First-principles data

r²SCAN predicts that Cu2ZrF10 (P-6m2) has a net magnetic moment of 0.00 μB/formula unit.
r²SCAN+U predicts that FeP4O11 (P-1) has a net magnetic moment of 0.00 μB/formula unit.
SCAN+rVV10 gives Ta₃FeCo₇Sn (R3m, No. 160) (remark: another spin order may be lower) a net magnetic moment of 10.25 μB/formula unit.
r²SCANh predicts that BaTe3 (P-421m) has a net magnetic moment of 0.00 μB/formula unit.
r²SCAN gives cementite (Fe₃C) (Pnma, No. 62) a net magnetic moment of 7.00 μB/formula unit.
r²SCAN predicts that KVO₃·H₂O (Pnma, No. 62) has a net magnetic moment of 0.00 μB/formula unit.
v2-sregTM predicts that NdVO3 (Pm-3m) (remark: doubtful; another spin order may be lower) has a net magnetic moment of 4.93 μB/formula unit.
r²SCAN gives Fe₃PdPtNi₂ (P1̄, No. 2) (remark: another spin order may be lower) a net magnetic moment of 11.17 μB/formula unit.